With r2SCAN meta-GGA, we obtain for Na2CdZrO4 [I-4] a unit cell volume (16 atoms) of 257.9 Å³.
Calculations on NbRuO$_4$ [P2$_1$/c] with MACE-MPA-0 (machine-learned potential) yield a volume of the unit cell (12 atoms) of 127.8 Å³.